Calculated properties

formula & symmetry & method & result \\
\hline
BeK4P2 & R-3m, #166 & r2SCAN+rVV10 and r2SCAN & electron–LO-phonon coupling constant αe 1.60; electron polaron binding energy Ep 41 meV; polaron effective mass m*p (electron) 0.44 mₑ; hole Fröhlich coupling constant 6.47; average LO phonon energy 25 meV \\
Cu2Cl(OH)3 (2L) & - & r2SCAN+rVV10 & work of separation W_sep 0.694 J/m^2; interlayer shear stiffness 39.9 GPa/nm; vertical gap between the layers' outermost atomic centres 1.49 Å \\